Calculated properties

Calculations on O4TiV (P-421m, tetragonal) with SevenNet-0 (machine-learned potential) yield a cell volume of 127.4 Å³ and a number of atoms in the cell of 12.
Calculations on MoN4Sc3 (I-43m, cubic) with r²SCAN yield a volume of the unit cell of 696.3 Å³ and a number of formula units Z of 8.
With HSE06, we obtain for GeMoO4 (Cmmm, orthorhombic) a cell volume V (24 atoms) of 243.4 Å³.
With r2SCAN+D3(BJ), we obtain for BInSb2 (R3m, rhombohedral) a unit-cell volume (hexagonal axes, Z = 3) of 310.1 Å³ and a volume per atom of 25.84 Å³.
With PET-OMAD-S (machine-learned potential), we obtain for C3HfSi2 (P3m1, trigonal) a unit cell volume of 145.1 Å³ and a number of atoms in the cell of 12.
Calculations on orthorhombic B12C2Mg with r²SCAN yield a unit cell volume (Z = 4) of 435.0 Å³ and a volume per atom of 7.250 Å³.
Calculations on GePtS (Pmn21, orthorhombic) with r²SCAN yield a unit cell volume of 106.0 Å³ and a number of formula units Z of 2.
Calculations on cubic double perovskite Ba2BiO6Ta with PET-MAD-S 1.6+D3(BJ) (machine-learned potential) yield a cell volume of 629.8 Å³, a number of atoms in the cell of 40 and a volume per atom of 15.74 Å³.
Calculations on Cl6Ga2Tc (Fm-3m, cubic) with r²SCAN yield a unit-cell volume (36 atoms) of 905.0 Å³ and a volume per atom of 25.14 Å³.
With r²SCAN, we obtain for K2La2MnTe5 (Cm) a cell volume V of 1489 Å³, a number of formula units Z of 4 and a volume per atom of 37.22 Å³.
With r²SCAN, we obtain for N2TaY (Pnma, orthorhombic) a unit cell volume (Z = 4) of 200.6 Å³ and a volume per atom of 12.54 Å³.
With PBEsol, we obtain for Co8CuNbTi2 (Pmm2, orthorhombic) a volume of the conventional unit cell of 138.9 Å³ and a number of formula units Z of 1.
With MACE-MPA-0 (machine-learned potential), we obtain for Al4Cu4InSc4Sn3 (Immm, orthorhombic) a unit-cell volume of 575.5 Å³ and a number of atoms in the cell of 32.
With PBE0, we obtain for Ba4O10Ru3 (Cmce, orthorhombic) a unit cell volume of 996.2 Å³, a number of formula units Z of 4 and a volume per atom of 14.65 Å³.
With HSEsol, we obtain for Al6GeMgN8 (P21, monoclinic) a unit cell volume of 674.6 Å³ and a number of formula units Z of 4.
Calculations on CsSbZn (P63/mmc, hexagonal) with SevenNet-0+D3(BJ) (machine-learned potential) yield a unit cell volume of 211.9 Å³ and a number of atoms in the cell of 6.
Calculations on C2S5SeTl4 (C2, monoclinic) with PET-MAD-S 1.6 (machine-learned potential) yield a cell volume V of 618.1 Å³ and a number of formula units Z of 2.
With r²SCAN, we obtain for N2NbRu (P-3m1, trigonal) a unit cell volume (8 atoms) of 84.41 Å³ and a volume per atom of 10.55 Å³.
With r²SCAN, we obtain for Y4ZrSi (Pbcm) a unit-cell volume of 2033 Å³ and a number of formula units Z of 12.
Calculations on scandium monotelluride (ScTe) (P63/mmc, hexagonal) with r²SCAN yield a cell volume (8 atoms) of 203.1 Å³.
With r²SCAN, we obtain for Ruddlesden-Popper FeO4Sr2 a cell volume of 182.6 Å³, a number of atoms in the cell of 14 and a volume per atom of 13.04 Å³.
Calculations on K3AgH4 (Imm2) with PET-OMat-S (machine-learned potential) yield a unit-cell volume of 328.4 Å³ and a number of atoms in the cell of 16.
With PET-OMAD-S+D3(BJ) (machine-learned potential), we obtain for ordered Ga0.5Al0.5As (P3m1, trigonal) a volume of the conventional unit cell (12 atoms) of 265.5 Å³ and a volume per atom of 22.13 Å³.
With r²SCAN, we obtain for AgO40Sc15Se8 (P1, triclinic) a conventional cell volume of 881.9 Å³ and a number of atoms in the cell of 64.